{"formula": "In2SnGeGa2Te6", "sg": "Amm2", "xc": "PET-OMat-S (machine-learned potential)", "unit-cell volume [Å³]": 705.2, "number of atoms in the cell": 24}